Calculated properties

r2SCAN run on orthorhombic Al2As4MgSi (space group Pmn21) finished: shear modulus = 38 GPa, Young's modulus = 96 GPa
r2SCAN+U run on trigonal Cl6CrNa3 (space group P-31c) finished: shear modulus = 9.7 GPa, Young's modulus = 25.5 GPa, Poisson ratio = 0.31, density = 2.29 g/cm³, hydrostatic bulk modulus = 22.4 GPa, universal anisotropy index = 0.20